DFT results

PuFeF₅ (C2/c)
functional: r²SCAN+U
heat of formation: -3.40 eV atom⁻¹

Hf2Se5S (Pm)
functional: GAM
remark: doubtful: it includes the strain energy of another functional's geometry
heat of formation: -0.61 eV atom⁻¹

Pt₅Nb₄Mg (P4/mmm)
functional: DFT-r2SCAN
heat of formation: -0.74 eV atom⁻¹

Sr4ZnAu (P4/mmm)
functional: DFT-HSE06
heat of formation: -0.20 eV atom⁻¹

Cs2NbBr2I4 (C2/m)
functional: PET-MAD-S 1.6 (machine-learned potential)
heat of formation: -1.42 eV atom⁻¹

AlHg₂CuTe₄ (I4̄2m)
functional: MACE-MPA-0 (machine-learned potential)
heat of formation: -0.27 eV atom⁻¹

HfAgGa (P-6m2)
functional: SevenNet-0 (machine-learned potential)
heat of formation: -0.24 eV atom⁻¹

Ti6RuAlC4 (P-6m2)
functional: DFT-PBEsol
heat of formation: -0.79 eV atom⁻¹

PuScNa₂S₄ (P2/m)
functional: DFT-r2SCAN
heat of formation: -1.96 eV atom⁻¹

green phase CuHo₂BaO₅
functional: DFT (LDA)
heat of formation: -3.08 eV atom⁻¹

PdBaTe (I4₁md)
functional: DFT (LDA)
remark: doubtful: it includes the strain energy of another functional's geometry
heat of formation: -1.16 eV atom⁻¹

Rb2PbZnF6 (Fm-3m)
functional: DFT-r2SCAN
heat of formation: -2.74 eV atom⁻¹

BiAgCs₄ (C2/c)
functional: DFT-r2SCAN
heat of formation: -0.28 eV atom⁻¹

ordered K₁.₅Na₀.₅AgP (Pm)
functional: r²SCAN+rVV10
heat of formation: -0.41 eV atom⁻¹

Ta₂Tl₄S₁₁ (P1̄)
functional: DFT-r2SCAN
heat of formation: -0.68 eV atom⁻¹

C₁₄H₁₄Cl₂FeN₃O₃ (P1̄)
functional: r²SCAN+rVV10
heat of formation: -0.29 eV atom⁻¹